## SrCO3 [R3m], +2% uniaxial strain along [1-100]
PBEsol+D3(BJ) results
softest optical mode frequency at q = 0 (negative if unstable): 176.8 cm^-1

## Au2TeSe2 [C2/m], (110) surface
r²SCAN+rVV10 results
E_vac − EF: 4.82 eV